With HISS, we obtain for La2CuAuZn4SnGe (Amm2) a unit-cell volume (Z = 2) of 410.9 Å³.

Calculations on tetragonal Y<sub>2</sub>ZnGeN<sub>4</sub> (I-42m) with vdW-DF2 yield a unit-cell volume (Z = 2) of 256.5 Å³.

With r2SCAN+rVV10, we obtain for tetragonal ordered HgTe<sub>0.5</sub>S<sub>0.5</sub> (P-4m2) a unit-cell volume (4 atoms) of 119.9 Å³ and a volume per atom of 29.98 Å³.

With r2SCAN+rVV10, we obtain for monoclinic Al<sub>6</sub>Ni<sub>2</sub>AuPt<sub>3</sub>Zr<sub>4</sub>Hf<sub>2</sub> (Cm) a unit-cell volume of 612.6 Å³ and a number of atoms in the cell of 36.

With SevenNet-0 (machine-learned potential), we obtain for Pt2Co5Rh3Ni6 (C2) a unit-cell volume of 392.8 Å³ and a number of formula units Z of 2.

Calculations on monoclinic Yb<sub>2</sub>CuGe<sub>6</sub> (ytterbium copper germanide) (C2/m) with r2SCAN yield a unit-cell volume (Z = 4) of 695.5 Å³ and a volume per atom of 19.32 Å³.

Calculations on B2 RuHf (Pm-3m) with SevenNet-0 (machine-learned potential) yield a unit-cell volume (Z = 1) of 34.25 Å³ and a volume per atom of 17.12 Å³.

Calculations on ZnTiO3 (C2/m) with MACE-MPA-0+D3(BJ) (machine-learned potential) yield a unit-cell volume (20 atoms) of 229.6 Å³.

Calculations on cubic Li<sub>3</sub>PTe<sub>4</sub> (P-43m) with HSE06 yield a unit-cell volume (Z = 1) of 319.2 Å³ and a volume per atom of 39.90 Å³.

Calculations on EuCo9Si2 (I41/amd) with PBE+U yield a unit-cell volume (48 atoms) of 597.6 Å³.

Calculations on PdGeSe (F-43m) with r2SCAN+rVV10 yield a unit-cell volume of 231.8 Å³ and a number of formula units Z of 4.

Calculations on tetragonal LiTl<sub>3</sub>O<sub>4</sub> (lithium thallium oxide) (I-42m) with r2SCAN yield a unit-cell volume of 263.8 Å³, a number of formula units Z of 2 and a volume per atom of 16.49 Å³.

With MS1, we obtain for rhombohedral CaNi<sub>2</sub>Ga intermetallic (R-3m) a unit-cell volume (hexagonal axes, 12 atoms) of 215.3 Å³.

Calculations on monoclinic AuAlS<sub>2</sub> (gold aluminum sulfide) (C2/c) with PBEsol+D3 yield a unit-cell volume of 291.6 Å³ and a number of formula units Z of 4.

With PBEsol, we obtain for triclinic Ag<sub>2</sub>PdSnF<sub>8</sub> (silver palladium tin fluoride) (P-1) a unit-cell volume (12 atoms) of 183.7 Å³ and a volume per atom of 15.30 Å³.

With r2SCAN, we obtain for rhombohedral SnZnO<sub>2</sub> (tin zinc oxide) (R3m) a unit-cell volume (hexagonal axes, 24 atoms) of 357.8 Å³ and a volume per atom of 14.91 Å³.

Calculations on AgF2 (C2) with r2SCAN yield a unit-cell volume of 172.0 Å³ and a number of atoms in the cell of 12.

Calculations on monoclinic SrOsO<sub>4</sub> (strontium osmium oxide) (Pc) with r2SCAN yield a unit-cell volume (12 atoms) of 160.0 Å³.

With r2SCAN+rVV10, we obtain for tetragonal RbInS<sub>2</sub> (rubidium indium sulfide) (I4/mcm) a unit-cell volume (16 atoms) of 428.5 Å³.

With PBEsol+D3(BJ), we obtain for tetragonal In<sub>3</sub>PAs<sub>2</sub> (I-4m2) a unit-cell volume of 316.4 Å³ and a number of atoms in the cell of 12.

Calculations on YW6P4Cl4 (P-1) with PET-MAD-S 1.6 (machine-learned potential) yield a unit-cell volume (15 atoms) of 287.9 Å³.

Calculations on monoclinic ordered CoGe<sub>0.25</sub>Si<sub>0.75</sub> (P2<sub>1</sub>) with PET-OMat-S (machine-learned potential) yield a unit-cell volume (16 atoms) of 194.4 Å³.

Calculations on cubic Na<sub>3</sub>LiI<sub>4</sub> (sodium lithium iodide) (Pm-3m) with PBE+D3 yield a unit-cell volume of 251.3 Å³ and a number of formula units Z of 1.

Calculations on monoclinic Ge<sub>2</sub>STe (Cm) with HSE06 yield a unit-cell volume of 195.3 Å³ and a number of formula units Z of 2.